DFT results

## caesium disulfate in No. 1, gap: HSE06, wavelength: 589, thickness: 500
PBEsol with independent particles and HSE06's gap results
ion-clamped dielectric constant within the independent-particle approximation (IPA): 2.40

## ScSF in No. 12
r2SCAN+D4 results
cell volume per atom: 18 Å3/atom

## Mg₇Si₂Sb₂ in No. 35
r2SCAN+rVV10 results
D_calc: 2.89 g/cm³
energy relative to the most stable decomposition products: 46 meV atom⁻¹
E_coh per atom: 2.83 eV per atom

## TlKTe₃ in No. 1
r2SCAN meta-GGA results
net magnetic moment μ: 0.0 Bohr magnetons per atom

## rocksalt sodium bromide, (110) in-plane biaxial strain of -0.5%
DFT-LDA results
directionally averaged hole effective mass (harmonic mean): 0.916 m₀
E(ε) − E(0): 0.194 meV atom⁻¹
average of the two in-plane principal stresses (tension taken as positive): -0.254 GPa

## VNbS4 in P-6m2, Co substituting for V, 1 in 4
PBE+D3(BJ) results
energy of substitution: 1.8 eV

## Zn₅Ca₄Li₃ in No. 187
r2SCAN meta-GGA results
D_calc: 3.25 g/cm³
energy relative to the most stable decomposition products: 22 meV atom⁻¹
E_coh per atom: 1.89 eV per atom
DOS(E_F): 0.55 per eV per atom

## beryllium in No. 194, ε_[0001] = -1.2%, uniaxial
GGA-PBEsol results
ab-plane electron-phonon resistivity at room temperature: 3.100 uOhm cm
c-axis electron-phonon resistivity at room temperature: 3.990 uOhm cm
electron-phonon coupling constant λ: 0.171
electronic mean free path at room temperature: 61.72 nm
experiment: unstrained Be (P63/mmc): resistivity 3.38 μΩ cm (single crystal, in the basal plane, 300 K, total resistivity, 99.9+% pure), electron–phonon coupling constant 0.24 (empirical value); unstrained Be (α, hcp, P63/mmc): resistivity 3.54 μΩ cm (along c, 298 K)

## In₂Li₄H in No. 65
r2SCAN+rVV10 results
D_calc: 3.91 g/cm³
E_coh per atom: 2.36 eV per atom
DOS(E_F): 0.162 per eV per atom

## RuTaN in No. 129
PET-OMAD-S (machine-learned potential) results
bulk modulus: 302 GPa

## rocksalt calcium monotelluride
GGA-PBEsol results
isotropic Poisson ratio (VRH): 0.241
polycrystalline P-wave velocity: 4.085 km s⁻¹
polycrystalline transverse sound velocity: 2.385 km s⁻¹
elastic Debye temperature θ_D: 250.0 K

## Rh4Pt4Sb in Cmmm
r2SCAN meta-GGA results
cell volume per atom: 16 Å3/atom

## TiAlCsO₄ in No. 33
r2SCAN meta-GGA results
D_calc: 3.52 g/cm³
energy relative to the most stable decomposition products: -26 meV atom⁻¹
E_coh per atom: 5.98 eV per atom

## SrNaP in No. 189
r2SCANh results
computed minimum direct band gap: 2.25 eV
D_calc: 3.10 g/cm³
energy relative to the most stable decomposition products: -84 meV atom⁻¹

## lithium tetrahydridoberyllate in No. 31
r2SCAN meta-GGA results
formation energy per atom: -0.3 eV per atom

## OsRuNa₂O₆ in No. 148
r2SCAN meta-GGA results
net magnetic moment μ: 0.0 Bohr magnetons per atom

## strontium thiocyanate in No. 15
r2SCAN meta-GGA results
D_calc: 2.52 g/cm³
energy relative to the most stable decomposition products: 144 meV atom⁻¹
E_coh per atom: 5.21 eV per atom

## AlPt₂Ca₂ in No. 15
r2SCAN meta-GGA results
α_sol (flat surface): 42 %
plasmonic quality factor −ε_1/ε_2 at 633 nm: 0.11
reflectance (633 nm): 55 %
luminous transmittance in daylight (10 nm film): 31 %

## PbAg in No. 123
GGA-PBE results
remark: doubtful: the cell and its end members may not have kept one structure
ΔE_mix vs. Fm-3m Pb and Fm-3m Ag: 93.32 meV atom⁻¹

## In₂Ir₃S₂ in No. 166
r2SCAN meta-GGA results
D_calc: 11.44 g/cm³
energy relative to the most stable decomposition products: 1 meV atom⁻¹
E_coh per atom: 4.99 eV per atom
DOS(E_F): 0.55 per eV per atom

## Ca₃PCl₃ perovskite
r2SCAN+rVV10 results
pressure derivative of the average refractive index (dn/dP): 13.38 10⁻³ per GPa
maximum stress-optic coefficient: 13.8 per TPa
maximum acousto-optical figure of merit n⁶p²/(ρv³) for longitudinal sound waves: 7.46 10⁻¹⁵ s³/kg

## CoCr₂Mn in No. 156
GGA-PBE results
density of states within about 0.2 eV of the Fermi energy: 1.368 states/eV per atom
Fermi velocity averaged over the Fermi surface: 2.278 10⁵ m/s

## PrH₂F in No. 139
r2SCAN meta-GGA results
cell volume per atom: 11 Å3/atom

## ScInAl2O6 in P-3m1, at 9 GPa
GGA-PBEsol results
low-frequency dielectric constant: 12

## SnRu₂U₂ in No. 127
r2SCAN meta-GGA results
net magnetic moment μ: 0.7 Bohr magnetons per atom

## InScN₂ in No. 115, ε_[001] = +2.4%, uniaxial
GGA-PBE results
E(ε) − E(0): 2.089 meV atom⁻¹
σ_uniaxial (tensile > 0): 1.909 GPa

## Co₂YB₂C in No. 139
r2SCAN meta-GGA results
formation energy per atom: -0.4 eV per atom

## CdPb₂F₆ in No. 159
HSE06 hybrid DFT results
computed E_g: 5.5 eV

## rutile GeO2 in P42/mnm, +1% biaxial strain in the (001) plane, other dimensions held
GGA-PBEsol results
E(ε) − E(0): 2.366 meV atom⁻¹
average of the two in-plane principal stresses (tension taken as positive): 4.281 GPa

## Li2Ba2WO6 in R-3m
an optimally tuned hybrid (PBE-based, with a spin-orbit correction) results
computed difference between the minimum direct gap and the fundamental gap with the optimally tuned hybrid functional: 0.09 eV

## TiCu₄S₄ in No. 121
r2SCAN+rVV10 results
asymmetry parameter of the electric field gradient at the titanium site: 0.00
⁴⁹Ti quadrupole coupling constant: 3.98 MHz

## ThRh2Ge2 in I4/mmm
r2SCAN meta-GGA results
D_calc: 10.69 g/cm³
energy relative to the most stable decomposition products: 23 meV atom⁻¹
E_coh per atom: 5.84 eV per atom
DOS(E_F): 0.64 per eV per atom